With r2SCAN meta-GGA, we obtain for lithium indium pyrophosphate (LiInP₂O₇) (space group #4) (remark: signs depend on the cell's orientation) a Pockels coefficient (r43) of 0.35 pm/V, a Pockels coefficient (r63) of -0.32 pm/V, a Pockels coefficient (r22) of 0.29 pm/V, a Pockels coefficient (r61) of 0.12 pm/V, a Pockels coefficient (r32) of 0.11 pm/V and a Pockels coefficient (r12) of 0.10 pm/V.
Calculations on Bi2CrO6 (space group Aea2) with r2SCAN meta-GGA (remark: signs depend on the cell's orientation) yield a Pockels coefficient (r33) of -17.6 pm/V, a Pockels coefficient (r51) of -13.3 pm/V, a Pockels coefficient (r13) of -8.26 pm/V, a Pockels coefficient (r23) of -3.76 pm/V and a Pockels coefficient (r42) of -0.74 pm/V.
Calculations on defect chalcopyrite cadmium gallium sulfide (space group #82) with r2SCAN meta-GGA (remark: signs depend on the cell's orientation) yield a Pockels coefficient (r41) of -3.13 pm/V, a Pockels coefficient (r63) of -2.72 pm/V, a Pockels coefficient (r13) of 0.43 pm/V and a Pockels coefficient (r51) of 0.39 pm/V.
With r2SCAN meta-GGA, we obtain for Zr2RuPdSb2 (space group I-42d) (remark: signs depend on the cell's orientation) a Pockels coefficient (r63) of 0.90 pm/V and a Pockels coefficient (r41) of 0.49 pm/V.
Calculations on Nd2(C3H2O6)3·6H2O (space group R32) with r²SCAN and r²SCAN+rVV10 (remark: signs depend on the cell's orientation) yield a Pockels coefficient (r11) of -1.15 pm/V and a Pockels coefficient (r41) of -0.33 pm/V.
With r2SCAN meta-GGA, we obtain for Ca2LaVN4 (space group Pmn21) (remark: signs depend on the cell's orientation) a Pockels coefficient (r33) of -6.37 pm/V, a Pockels coefficient (r23) of 2.06 pm/V, a Pockels coefficient (r13) of 1.90 pm/V, a Pockels coefficient (r51) of 1.28 pm/V and a Pockels coefficient (r42) of 0.83 pm/V.
With r2SCAN meta-GGA, we obtain for Cu2MgSiSeS3 (space group Cm) (remark: signs depend on the cell's orientation) a Pockels coefficient (r31) of -0.15 pm/V, a Pockels coefficient (r11) of -0.14 pm/V, a Pockels coefficient (r62) of -0.11 pm/V and a Pockels coefficient (r21) of 0.03 pm/V.
With r²SCAN and r²SCAN+rVV10, we obtain for W3MoS8 (space group P-6m2) (remark: signs depend on the cell's orientation) a Pockels coefficient (r22) of -0.09 pm/V.